SrNiPb2 [Cmcm], at 1.5 GPa by PET-OMAD-S (machine-learned potential) -> V/N 25.4 Å^3/atom
Mg2NiS4 [Imma, No. 74] by DFT (PBEsol) -> V/N 18.5 Å^3/atom
BaGaAl [P4/nmm, No. 129] by MACE-MPA-0 (machine-learned potential) -> V/N 28.6 Å^3/atom
Ca4Pt2Au [R-3m, No. 166] by r2SCAN meta-GGA -> V/N 24.6 Å^3/atom
Rb2CaZnAs2 [Ibam, No. 72] by r2SCAN+rVV10 -> V/N 29.7 Å^3/atom
C11H14N2O2 [C2/c, No. 15] by r2SCAN+rVV10 -> V/N 8.5 Å^3/atom
Mg4SnTe2Se3 [Cm, No. 8] by DFT (PBEsol) -> V/N 29.8 Å^3/atom
Au2SiTe3 [Cc, No. 9] by r2SCAN+rVV10 -> V/N 27.8 Å^3/atom
Fe8Co2Ni [C2/m, No. 12] by r2SCAN meta-GGA -> V/N 11.5 Å^3/atom
CaNi2P2 [P-3m1, No. 164] by r2SCAN meta-GGA -> V/N 16.0 Å^3/atom
full-Heusler Rh2HfIn by r2SCAN meta-GGA -> V/N 16.7 Å^3/atom
CaNi3(P2O7)2 [P21/c] by r2SCAN+U -> V/N 11.0 Å^3/atom